DFT results

| Formula | Symmetry | Functional | Result |
|---|---|---|---|
| LiMg4Zn2AlO8 | No. 139 | r²SCAN+rVV10 | unit cell volume (Z = 2) 291.2 Å³ |
| La3Pd2Ge4 | No. 12 | DFT-PBEsol | unit cell volume (Z = 2) 403.9 Å³; volume per atom 22.44 Å³ |
| Pr6Fe13Ag | I4/mcm | DFT (r2SCAN) | unit cell volume (Z = 4) 1539 Å³ |
| Rh2P | Fm-3m | MACE-MPA-0 (machine-learned potential) | unit cell volume 168.4 Å³; number of formula units Z 4 |
| Si5C3 | No. 160 | PET-OMAD-S (machine-learned potential) | unit cell volume (hexagonal axes, Z = 3) 295.7 Å³; volume per atom 12.32 Å³ |
| CaMn2As2 | P-3m1 | DFT (r2SCAN) | unit cell volume 107.7 Å³; number of atoms in the cell 5 |
| LaI3 | P63/m | DFT-PBE | unit cell volume 331.3 Å³; number of formula units Z 2 |
| Hf2Mo2CN3 | No. 166 | DFT-PBEsol | unit cell volume (hexagonal axes) 258.7 Å³; number of formula units Z 3 |
| Cu12Zn3Si | No. 123 | DFT (r2SCAN) | unit cell volume (Z = 1) 189.3 Å³ |
| Zn5CdS2SeTe3 | No. 8 | hybrid DFT (HSE06) | unit cell volume 617.0 Å³; number of atoms in the cell 24 |
| ordered Si1.5Ge0.5C | No. 119 | DFT-PBEsol | unit cell volume 158.3 Å³; number of atoms in the cell 12 |
| Zn2OS | No. 122 | DFT (r2SCAN) | unit cell volume (Z = 4) 243.4 Å³ |
| CaTa2F12 | P2/m | r²SCAN+rVV10 | unit cell volume 228.8 Å³; number of atoms in the cell 15 |
| Ni3Pt4Cu | No. 123 | GAM | unit cell volume 109.7 Å³; number of formula units Z 1; volume per atom 13.71 Å³ |
| DyMnSi | Pnma | DFT-PBE | unit cell volume 212.4 Å³; number of atoms in the cell 12 |
| Na2BaSnO4 | No. 2 | DFT-PBEsol | unit cell volume (8 atoms) 123.7 Å³; volume per atom 15.47 Å³ |
| KPuSn2Cl8 | No. 2 | r²SCAN+rVV10 | unit cell volume (12 atoms) 364.3 Å³ |
| IrZn | No. 194 | DFT-PBE | unit cell volume (Z = 2) 69.83 Å³; volume per atom 17.46 Å³ |
| ordered Mg7Ga0.5Al0.5 | No. 38 | DFT (r2SCAN) | unit cell volume 689.9 Å³; number of atoms in the cell 32 |
| FeInIrS5 | No. 10 | HSE06+D3 | unit cell volume 598.1 Å³; number of formula units Z 4; volume per atom 18.69 Å³ |
| Ca2Bi2O5 | P21/c | DFT (r2SCAN) | unit cell volume 283.9 Å³; number of atoms in the cell 18 |
| V2Al | P42/mnm | DFT-PBE | unit cell volume (30 atoms) 419.5 Å³; volume per atom 13.98 Å³ |
| EuTcGe | No. 62 | PBE+U | unit cell volume (12 atoms) 248.2 Å³ |
| LuAcWO6 | No. 163 | DFT (r2SCAN) | unit cell volume 273.1 Å³; number of atoms in the cell 18 |